Simulation summary

1. Fe5Co4Si (space group R-3m): DFT-r2SCAN magnetic moment 19.94 μB/formula unit